DFT results

| Crystal | Space group | Functional | Result |
|---|---|---|---|
| tetragonal Pt3Cu12Au | P4/mmm | r2SCAN | ρλ along the worst axis 11.7 ×10⁻¹⁶ Ω m² |
| MoCo5Ga4 | P4/mmm | r2SCAN | ρλ along the worst axis 42.9 ×10⁻¹⁶ Ω m²; current spin polarisation P 0.0 % |
| monoclinic Nd2Fe2Si2C | C2/m | r2SCAN | ρλ along the worst axis 90.5 ×10⁻¹⁶ Ω m² |
| Ni5Pt6Sn | Immm | r2SCAN | ρλ along the worst axis 11.5 ×10⁻¹⁶ Ω m²; current spin polarisation P 59 % |
| tetragonal BaIrPdGe2 | I-4m2 | r2SCAN | ρλ along the worst axis 34.8 ×10⁻¹⁶ Ω m² |
| orthorhombic V6MnGa5 | Cmmm | r2SCAN | ρλ along the worst axis 52.4 ×10⁻¹⁶ Ω m² |
| tetragonal CeCu2Sn2 | P4/nmm | r2SCAN | ρλ along the worst axis 22.5 ×10⁻¹⁶ Ω m² |
| YSc3Ru2 | P4/mmm | r2SCAN | ρλ along the worst axis 17.9 ×10⁻¹⁶ Ω m²; current spin polarisation P 4 % |
| rhombohedral Ba3Pt8Au | R3m | r2SCAN | ρλ along the worst axis 16.1 ×10⁻¹⁶ Ω m² |
| tetragonal La2PtCu4Ga3 | P-4m2 | r2SCAN | ρλ along the worst axis 25.4 ×10⁻¹⁶ Ω m² |
| tetragonal CrPd2Pt5 | I4/mmm | r2SCAN | ρλ along the worst axis 11.2 ×10⁻¹⁶ Ω m² |
| Ag2ZnGaS4 | I-4 | r2SCAN | ρλ along the worst axis 35.7 ×10⁻¹⁶ Ω m² |
| tetragonal Ti4Mn3Au | P4/mmm | r2SCAN | ρλ along the worst axis 15.9 ×10⁻¹⁶ Ω m²; current spin polarisation P 21 % |
| orthorhombic Nb3ZnN | Cmcm | r2SCAN | ρλ along the worst axis 23.0 ×10⁻¹⁶ Ω m² |
| rhombohedral La2GeS | R-3m | r²SCAN+rVV10 | ρλ along the worst axis 128 ×10⁻¹⁶ Ω m² |
| tetragonal Sc4HfIr5 | P4/mmm | r2SCAN | ρλ along the worst axis 32.5 ×10⁻¹⁶ Ω m² |
| Nb2V3W6 | C2/m | r2SCAN | ρλ along the worst axis 15.0 ×10⁻¹⁶ Ω m² |
| Sc6Ge2As3Te | C2/m | r2SCAN | ρλ along the worst axis 45.9 ×10⁻¹⁶ Ω m² |
| hexagonal Ni3InGa2 | P6/mmm | r2SCAN | ρλ along the worst axis 23.7 ×10⁻¹⁶ Ω m² |
| orthorhombic Ni3Zn2 | Fdd2 | r2SCAN | ρλ along the worst axis 15.7 ×10⁻¹⁶ Ω m² |
| tetragonal LaNi4Sn2 | I4/mcm | r2SCAN | ρλ along the worst axis 21.5 ×10⁻¹⁶ Ω m² |
| orthorhombic Y3SiSe2 | Immm | r2SCAN | ρλ along the worst axis 27.6 ×10⁻¹⁶ Ω m² |
| orthorhombic TbRhZn | Pnma | r2SCAN | ρλ along the worst axis 28.4 ×10⁻¹⁶ Ω m² |
| hexagonal ordered LaTe0.25S0.75 | P63/mmc | r²SCAN+rVV10 | ρλ along the worst axis 190 ×10⁻¹⁶ Ω m² |
| orthorhombic BaCaMg | Imma | r2SCAN | ρλ along the worst axis 34.2 ×10⁻¹⁶ Ω m²; current spin polarisation P 3 % |
| monoclinic Sr2Ag2In | C2/c | r2SCAN | ρλ along the worst axis 28.9 ×10⁻¹⁶ Ω m² |
| La2Ag2Zn15 | R-3m | r2SCAN | ρλ along the worst axis 20.9 ×10⁻¹⁶ Ω m² |
| tetragonal LaIrPF | P4/nmm | r2SCAN | ρλ along the worst axis 341 ×10⁻¹⁶ Ω m² |
| monoclinic SrCaY2Se4 | P2/m | r²SCAN+rVV10 | ρλ along the worst axis 27.2 ×10⁻¹⁶ Ω m² |
| orthorhombic Ba2Al3Si | Pmm2 | r2SCAN | ρλ along the worst axis 40.4 ×10⁻¹⁶ Ω m² |
| SmPtGe2 | Immm | r2SCAN | ρλ along the worst axis 43.1 ×10⁻¹⁶ Ω m² |
| orthorhombic ordered Hf0.0625Zr0.875Ti0.0625 | Amm2 | r2SCAN | ρλ along the worst axis 30.8 ×10⁻¹⁶ Ω m²; current spin polarisation P -3 % |